Simulation summary

When Sc3PtAu2 in P4/mmm is calculated with DFT-r2SCAN, the unscreened plasma energy of free electrons is 5.62 eV, the least unscreened plasma energy over polarisations is 4.47 eV, the lowest plasmon is 11.92 eV, the plasmonic quality −ε1/ε2 at 633 nm is 0.82, the sunlight absorbed by an opaque piece is 38 % and the daylight through a 10 nm film is 62 %. We ran DFT-r2SCAN on L12 Pt3In in Pm-3m and found that its unscreened plasma energy of free electrons is 4.97 eV, its lowest plasmon is 22.95 eV, its sunlight absorbed by an opaque piece is 38 %, its daylight through a 10 nm film is 12 % and its mean interband ε2 from 800 to 2500 nm is 27. We ran DFT-r2SCAN on YSc3Ru2 in P4/mmm and found that its unscreened plasma energy of free electrons is 3.66 eV, its least unscreened plasma energy over polarisations is 3.31 eV, its lowest plasmon is 11.63 eV, its sunlight absorbed by an opaque piece is 44 %, its daylight through a 10 nm film is 31 % and its width of hyperbolic range is 0.00 eV. When Ba2AlSn2 in C2/m is calculated with DFT-r2SCAN, the unscreened plasma energy of free electrons is 2.31 eV, the least unscreened plasma energy over polarisations is 1.04 eV, the lowest plasmon is 10.34 eV, the sunlight absorbed by an opaque piece is 56 %, the daylight through a 10 nm film is 29 % and the width of hyperbolic range is 0.43 eV. When Ba2Pd6AuGe in C2/m is calculated with DFT-r2SCAN, the unscreened plasma energy of free electrons is 3.19 eV, the least unscreened plasma energy over polarisations is 2.71 eV, the sunlight absorbed by an opaque piece is 49 %, the daylight through a 10 nm film is 25 %, the width of hyperbolic range is 0.00 eV and the mean interband ε2 from 800 to 2500 nm is 19. When BaMg2NiIn in P4/mmm is calculated with DFT-r2SCAN, the unscreened plasma energy of free electrons is 2.71 eV, the lowest plasmon is 10.28 eV, the sunlight absorbed by an opaque piece is 51 %, the daylight through a 10 nm film is 20 %, the width of hyperbolic range is 0.00 eV and the mean interband ε2 from 800 to 2500 nm is 16. When Ca2Au3In4Ge2 in Cmmm is calculated with DFT-r2SCAN, the unscreened plasma energy of free electrons is 5.19 eV, the least unscreened plasma energy over polarisations is 3.85 eV, the lowest plasmon is 11.11 eV, the plasmonic quality −ε1/ε2 at 633 nm is 0.19, the sunlight absorbed by an opaque piece is 36 % and the daylight through a 10 nm film is 23 %. We ran DFT-r2SCAN on Y2Ir3PtSi4 in P-4m2 and found that its unscreened plasma energy of free electrons is 4.06 eV, its least unscreened plasma energy over polarisations is 2.40 eV, its lowest plasmon is 19.36 eV, its plasmonic quality −ε1/ε2 at 633 nm is 0.23, its sunlight absorbed by an opaque piece is 43 % and its daylight through a 10 nm film is 33 %.